Simulation summary

| crystal | symmetry | theory | lattice vibrational free energy at 50 K [meV/atom] | lattice vibrational free energy at 100 K [meV/atom] | lattice vibrational free energy at 200 K [meV/atom] | lattice vibrational free energy at 298 K [meV/atom] | lattice vibrational free energy at 600 K [meV/atom] | lattice vibrational free energy at 1000 K [meV/atom] |
|---|---|---|---|---|---|---|---|---|
| ZrTeS2 | P2_1/m, monoclinic | r2SCAN+rVV10 | 36 | 32 | 15 | -12 | -137 | -363 |
| Mg4CdSe5 | P3m1 | r2SCAN+rVV10 | 32 | 27 | 7 | -24 | -162 | -403 |